DFT results

Q: What does DFT (PBEsol) give for Cu2LaLuO2Te2 (#99)?
A: The lowest optical phonon at the zone centre (negative if imaginary) is 43.84 cm⁻¹.

Q: What does r²SCAN+SOC give for electrons in BaSnF6 (R-3)?
A: The Seebeck coefficient at 600 K (doping 1e+18 per cm³) is -528 μV/K, the Seebeck coefficient at 600 K (doping 1e+19 per cm³) is -331 μV/K, the Seebeck coefficient at 600 K (doping 1e+20 per cm³) is -150 μV/K and the Seebeck coefficient at 600 K (doping 1e+21 per cm³) is -41 μV/K.

Q: What does r²SCAN+rVV10 give for hexagonal SrAg5(10-10) grown on orthorhombic CaTi2O4(001)?
A: The work of separation is 1.37 J/m², the shortest distance across is 2.56 Å and the contact potential is 1.45 eV.

Task: estimate the r2SCAN meta-GGA result for Y2RuGeSi (C2/m).
Answer: nearest neighbours (Ru–Si) 2.38 Å, nearest neighbours (Ru–Ge) 2.65 Å, nearest neighbours (Y–Ge) 2.92 Å and nearest neighbours (Y–Si) 2.92 Å

Q: What does BEEF-vdW give for PdTa2 (#139)?
A: The lowest optical phonon at the zone centre (negative if imaginary) is 89.50 cm⁻¹.

Q: What does r²SCAN+U give for FeMn4O8 (#12)?
A: The field gradient Vzz (Fe) is 5.85 ×10²¹ V/m² and the field gradient's asymmetry (Fe) is 0.41.

Q: What does r²SCAN+rVV10 give for AgPb2IBr4 (C2/m)?
A: The mean Bader charge (Ag) is 0.53 e, the mean Bader charge (Pb) is 1.17 e, the mean Bader charge (I) is -0.54 e and the mean Bader charge (Br) is -0.58 e.

Q: What does TASK give for 1T-HfS2 (#164)?
A: The mean electron effective mass is 0.63 electron masses.

Task: estimate the HSE06 hybrid DFT result for the Al-Ta pair (Al_{Zr}–Ta_{Hf}) in HfO4Zr (#7) (an ordered alloy).
Answer: net spin moment (charge +1) 1 μB, net spin moment (charge 0) 0 μB, net spin moment (charge -1) 1 μB and net spin moment (charge -2) 0 μB

Q: What does r²SCAN+rVV10 shifted to the HSE06 gap give for Rb(H2S)(SH) (P-1)?
A: The onset of direct absorption at 1 per μm is 4.97 eV, the calculated onset above band gap is 0.24 eV, the onset of direct absorption at 10 per μm is 5.14 eV, the direct absorption at 589 nm is 0.00 per μm and the efficiency of an ideal solar cell 0.5 μm thick by direct absorption is 0.0 %.

Q: What does HSE06 hybrid DFT give for TiTaO4 (Cmm2)?
A: The sizes of the largest moments within atomic spheres (Ti) is 0.69 μB.

Q: What does r2SCAN meta-GGA give for AsC2Zr3 (#194)?
A: The mean interband ε2 from 800 to 2500 nm is 13.

Task: estimate the r2SCAN meta-GGA result for a (101) slab of AlCa2MnO5 (#46) (outermost layer Ca, subsurface O).
Answer: work function 2.4 eV

Q: What does r2SCAN meta-GGA give for As2PPt4Sr2 (#119) (remark: metallic, and in good metals electrons carry most of the heat)?
A: The bulk over shear modulus is 4.55, the longitudinal sound speed is 3.79 km/s, the transverse sound speed is 1.56 km/s, the mean sound speed is 1.77 km/s, the Debye temperature is 194 K and the minimum lattice thermal conductivity is 0.52 W/(m K).

Q: What does r²SCAN+rVV10 give for SbTeU2 (#166)?
A: The bulk modulus is 56 GPa.

Q: What does HSE06 hybrid DFT give for CuSbTe (#62)?
A: The volume is 29 Å³ per atom.